At the r2SCANh level, Mg4Nb2O9 (space group P-3c1) shows a unit cell volume (30 atoms) of 320.4 Å³ and a volume per atom of 10.68 Å³. At the PBEsol level, Hg$_2$CdS$_3$ (space group Cm, no. 8) shows a unit cell volume (Z = 4) of 606.8 Å³ and a volume per atom of 25.28 Å³.